Simulation summary

When RbAcMgSe3 in P21/m is calculated with r2SCAN+rVV10, the energy above hull is 70 meV/atom, the cohesive energy is 4.25 eV/atom, the density is 4.51 g/cm³ and the formation energy with spin-orbit coupling is -1.813 eV/atom.